Simulation summary

At the GGA-PBEsol level, ordered In0.25Ga0.5Al0.25Sb (Amm2) (-2% biaxial strain in the (100) plane) (remark: without LO-TO splitting) shows an ω_max(Γ) of 319 cm-1.
According to r²SCAN, O5Ta2 (Pmmn) (remark: without LO-TO splitting) has an ω_max(Γ) of 1005 cm-1.
According to HSE, AuBa2CuO4 (P4/mmm) (remark: without LO-TO splitting) has an ω_max(Γ) of 614 cm-1.
At the PET-OMAD-S (machine-learned potential) level, IrPZr (F-43m) (remark: without LO-TO splitting) shows an ω_max(Γ) of 252 cm-1.
According to EAM (force field), Mo2Ti (Cmmm) (remark: without LO-TO splitting) has an ω_max(Γ) of 298 cm-1.
According to rVV10, Y2GeBr2 (R-3m) (remark: without LO-TO splitting) has an ω_max(Γ) of 217 cm-1.
According to r²SCAN, MnOZr3 (Pm-3m) (-3% uniaxial strain along [110], other dimensions held) (remark: without LO-TO splitting) has an ω_max(Γ) of 562 cm-1.
According to r²SCAN, CoPtSi4 (P4/mmm) (remark: without LO-TO splitting) has an ω_max(Γ) of 422 cm-1.